First-principles data

When delafossite PrCuO2 is calculated with r2SCAN, the Fröhlich polaron binding energy Ep (hole) is 150 meV and the electron Fröhlich polaron binding energy is 87 meV.

When ZrP2S6 (space group #84) is calculated with r2SCAN, the Fröhlich polaron binding energy Ep (hole) is 50 meV and the electron Fröhlich polaron binding energy is 41 meV.

When beta-ZnP2 (space group #14) is calculated with r2SCAN, the Fröhlich polaron binding energy Ep (hole) is 7 meV and the electron Fröhlich polaron binding energy is 5 meV.